Computed values

| crystal | symmetry | system | theory | result |
|---|---|---|---|---|
| intermetallic NbFe4Ni | F-43m | - | r2SCAN+SOC | magnetic polarization J (spin only) 1.40 T |
| magnesium zinc oxide Mg3ZnO4 | P4/mmm | V_O, Wyckoff position 1d (0.5, 0.5, 0.5), growth conditions most favorable for the defect | r2SCAN with HSE06 band edges | formation energy (charge +2, Fermi level at VBM) -2.60 eV; formation energy (charge +1, Fermi level at VBM) -0.45 eV; formation energy (charge 0, Fermi level at VBM) 2.00 eV; formation energy (charge -1, Fermi level at VBM) 6.78 eV; formation energy (charge -2, Fermi level at VBM) 11.72 eV |